* GaAl2P2Sb in I-4m2, at 2 GPa: HSE06 calculated minimum direct band gap 1.744 eV